* trigonal LiI (lithium iodide) (#164): PET-OMat-S+D3(BJ) (machine-learned potential) cell volume (4 atoms) 122.4 Å³
* monoclinic Rb2Bi2PaS6 (#12): r²SCAN+rVV10 cell volume (Z = 2) 673.6 Å³
* Ca2Zn4Al3Ga (C222): DFT (LDA) cell volume 358.2 Å³, number of atoms in the cell 20
* Mo (Im-3m): DFT (PBE) cell volume (2 atoms) 31.61 Å³, volume per atom 15.80 Å³
* scheelite dysprosium vanadate: PET-OMat-S (machine-learned potential) cell volume 292.1 Å³, number of formula units Z 4
* molybdenite (molybdenum disulphide) (#194): r²SCAN+D4 cell volume 109.0 Å³, number of atoms in the cell 6, volume per atom 18.16 Å³
* tetragonal Li2MgGeSe4 (#82): B3PW91 cell volume (Z = 2) 395.1 Å³
* orthorhombic Hf3Si3As2Te (#62): DFT (r2SCAN) cell volume 671.0 Å³, number of atoms in the cell 36, volume per atom 18.64 Å³
* orthorhombic ordered Mg0.8Zn0.2O (#71): TM cell volume (20 atoms) 188.4 Å³
* tetragonal Sc6CoIr3Sn2 (#107): DFT (r2SCAN) cell volume (Z = 2) 447.3 Å³
* Al2SnAs2 (Amm2): r²SCAN+rVV10 cell volume 3877 Å³, number of formula units Z 32
* tetragonal ordered Si0.75Ge0.25 (#115): GFN1-xTB (tight binding) cell volume (4 atoms) 90.21 Å³, volume per atom 22.55 Å³
* orthorhombic CoGe (cobalt monogermanide) (#62): DFT (r2SCAN) cell volume (8 atoms) 104.4 Å³
* TlAm2Cl6 (P-31m): r²SCAN+rVV10 cell volume 296.1 Å³, number of atoms in the cell 9, volume per atom 32.90 Å³
* monoclinic KSr2YPtZn3 (#8): r²SCAN+rVV10 cell volume 1565 Å³, number of formula units Z 6
* ScSiGeNbO8 (I-4m2): DFT (LDA) cell volume (Z = 2) 253.1 Å³
* monoclinic Ba4SnGeO8 (#6): DFT (r2SCAN) cell volume 261.2 Å³, number of formula units Z 1
* orthorhombic Rh2VTe2 (#55): r²SCAN+rVV10 cell volume 401.0 Å³, number of atoms in the cell 20
* orthorhombic Hf2ZrMoN2 (#38): DFT (r2SCAN) cell volume 175.6 Å³, number of formula units Z 2, volume per atom 14.64 Å³
* hexagonal ordered Ta0.5Nb0.5N (#187): DFT (PBEsol) cell volume 41.68 Å³, number of atoms in the cell 4
* monoclinic AlTaW2O8 (#13): r²SCAN+U cell volume 260.6 Å³, number of atoms in the cell 24
* tetragonal LaAuSb2 (#129): DFT (r2SCAN) cell volume (Z = 2) 211.9 Å³, volume per atom 26.48 Å³
* MgHfGa2 (P4/mmm): PET-OMAD-S (machine-learned potential) cell volume (Z = 1) 69.15 Å³
* tetragonal FePdNi (#107): mBEEF cell volume (Z = 2) 74.73 Å³
* monoclinic In4N2PAs (#8): PET-OMAD-S (machine-learned potential) cell volume 330.4 Å³, number of atoms in the cell 16, volume per atom 20.65 Å³
* scheelite lithium gadolinium fluoride: r²SCAN+D4 cell volume 295.2 Å³, number of formula units Z 4
* hexagonal Al2W3N6 (#193): DFT (r2SCAN) cell volume (22 atoms) 213.8 Å³
* monoclinic MgHfAsP (#10): r²SCAN+SOC cell volume 157.0 Å³, number of formula units Z 2, volume per atom 19.62 Å³
* cubic KBiO3 (potassium bismuthate) (#227): DFT (r2SCAN) cell volume (Z = 16) 1326 Å³, volume per atom 16.57 Å³
* SrLu2O4 (P2/m): hybrid DFT (HSE06) cell volume (Z = 1) 113.5 Å³, volume per atom 16.22 Å³
* rhombohedral Ga6ScAlO12 (#148): DFT (PBEsol) cell volume (hexagonal axes) 604.2 Å³, number of atoms in the cell 60
* monoclinic SnGe2Si3N8 (#5): SevenNet-l3i5 (machine-learned potential) cell volume 317.1 Å³, number of atoms in the cell 28